Calculated properties

| formula | space group | method | remark | result |
|---|---|---|---|---|
| Ti3TaNb2GeSi2 | Amm2 | HSE06 hybrid DFT | - | unit cell volume 285.1 Å³; number of formula units Z 2; volume per atom 15.84 Å³ |
| NbVReMoB4 | Amm2 | r2SCAN meta-GGA | - | unit cell volume (Z = 4) 324.7 Å³ |
| orthorhombic CsPbBr3 | Pnma | GGA-PBEsol | - | unit cell volume 733.2 Å³; number of atoms in the cell 20 |
| SnTeSe4 | C2/m | rev-vdW-DF2 | - | unit cell volume (Z = 2) 321.0 Å³; volume per atom 26.75 Å³ |
| Zr3PtCu2Al3 | P-62m | r2SCAN meta-GGA | - | unit cell volume (9 atoms) 152.4 Å³; volume per atom 16.93 Å³ |
| RuIr2 | Cmcm | r²SCAN-L | - | unit cell volume 171.6 Å³; number of atoms in the cell 12 |
| W3SnSSe7 | P3m1 | GFN1-xTB (tight binding) | doubtful: it relaxed to a cell whose proportions differ from the given one's by over 8% | unit cell volume 225.2 Å³; number of formula units Z 1 |
| ScS2 | Pnma | r2SCAN meta-GGA | - | unit cell volume 524.6 Å³; number of atoms in the cell 24 |
| Hg2PbBi5 | Cm | DFT-LDA | - | unit cell volume (16 atoms) 453.0 Å³; volume per atom 28.32 Å³ |
| InGa4Sb5 | R3m | GGA-PBEsol | - | unit cell volume (hexagonal axes, 30 atoms) 894.0 Å³ |
| PtSn4 | Ccce | MACE-MPA-0 (machine-learned potential) | - | unit cell volume (Z = 4) 490.3 Å³; volume per atom 24.52 Å³ |
| C11H6ClMnO4S | P-1 | r²SCAN+rVV10 | - | unit cell volume (48 atoms) 591.8 Å³; volume per atom 12.33 Å³ |